## TaZr2 in P6/mmm
HSE06 hybrid DFT results
lowest optical-branch frequency at the BZ center (negative for an imaginary mode): 89.84 1/cm